Computed values

## triclinic Cu₃Y₅ (space group P1̄, no. 2)
DFT-r2SCAN results
states at the Fermi level: 0.99 per eV per atom

## monoclinic Cd₂Ba₃Sb₄ (space group C2/m, no. 12)
r²SCAN+rVV10 results
states at the Fermi level: 0.11 per eV per atom

## Cr3Pd12Cu (space group P4/mmm)
DFT-r2SCAN results
states at the Fermi level: 1.35 per eV per atom

## SrPt2O4 (space group I41/a)
DFT-r2SCAN results
states at the Fermi level: 0.48 per eV per atom